First-principles data

DFT (r2SCAN) predicts that NaSr2OsO6 (P21/c) has a stiffness matrix element C44 of 55.2 GPa, a stiffness matrix element C55 of 44.9 GPa, a stiffness matrix element C66 of 46.8 GPa, a stiffness matrix element C15 of -2.0 GPa, a stiffness matrix element C25 of 7.1 GPa and a stiffness matrix element C35 of -2.6 GPa.
DFT (r2SCAN) predicts that La2Pd3Zn4Ga (P-4m2) has a stiffness matrix element C11 of 118 GPa, a stiffness matrix element C12 of 63.1 GPa, a stiffness matrix element C13 of 92.4 GPa, a stiffness matrix element C33 of 113 GPa, a stiffness matrix element C44 of 22.8 GPa and a stiffness matrix element C66 of 7.0 GPa.
DFT (r2SCAN) predicts that Tb3FeGaS7 (P6_3) has a stiffness matrix element C11 of 111 GPa, a stiffness matrix element C12 of 43.6 GPa, a stiffness matrix element C13 of 47.1 GPa, a stiffness matrix element C33 of 107 GPa and a stiffness matrix element C44 of 36.9 GPa.
DFT (r2SCAN) predicts that Sr2Ta2O7 (Fd-3m) has a stiffness matrix element C11 of 281 GPa, a stiffness matrix element C12 of 111 GPa and a stiffness matrix element C44 of 120 GPa.
r²SCAN+rVV10 predicts that Sn3As2Se6 (P-3) has a stiffness matrix element C11 of 49.9 GPa, a stiffness matrix element C12 of 32.4 GPa, a stiffness matrix element C13 of 26.6 GPa, a stiffness matrix element C33 of 48.4 GPa, a stiffness matrix element C44 of 20.6 GPa and a stiffness matrix element C14 of 8.3 GPa.
DFT (r2SCAN) gives La4Rh2Pd5 (P2/m) a stiffness matrix element C44 of 16.3 GPa, a stiffness matrix element C55 of 16.4 GPa, a stiffness matrix element C66 of 18.1 GPa, a stiffness matrix element C15 of 2.4 GPa, a stiffness matrix element C25 of -1.9 GPa and a stiffness matrix element C35 of 0.1 GPa.
DFT (r2SCAN) gives V4CN (P2_1/c) a stiffness matrix element C11 of 494 GPa, a stiffness matrix element C12 of 154 GPa, a stiffness matrix element C13 of 152 GPa, a stiffness matrix element C22 of 461 GPa, a stiffness matrix element C23 of 162 GPa and a stiffness matrix element C33 of 493 GPa.
DFT (r2SCAN) gives Ti8Nb2Rh (C2/m) a stiffness matrix element C44 of 40.1 GPa, a stiffness matrix element C55 of 48.1 GPa, a stiffness matrix element C66 of 39.8 GPa, a stiffness matrix element C15 of 3.1 GPa, a stiffness matrix element C25 of 11.3 GPa and a stiffness matrix element C35 of -17.4 GPa.